Calculated properties

1. Li3AlMo2O6(AsO4)2 (P-1): r2SCAN single-axis rms displacement u_rms (Li, 0 K) 0.104 Å, single-axis rms displacement u_rms (Al, 0 K) 0.044 Å, single-axis rms displacement u_rms (Mo, 0 K) 0.033 Å, single-axis rms displacement u_rms (As, 0 K) 0.034 Å, single-axis rms displacement u_rms (O, 0 K) 0.057 Å
2. 3R-cuprous aluminate, at a temperature of 300 K: r2SCAN lattice thermal conductivity 63 W/m-K, lattice thermal conductivity κ_l in the absence of isotopic disorder 64 W/m-K, lattice contribution to the thermal conductivity with 100 nm grains 31 W/m-K, lattice thermal diffusivity α_L 21 mm²/s, isochoric heat capacity per unit volume 2.95 MJ/(m³ K), heat-capacity-weighted phonon–phonon linewidth in per cent of frequency 1.6; vs experiment: thermal conductivity = 3.5 W/(m K) (delafossite, 298 K, bulk material)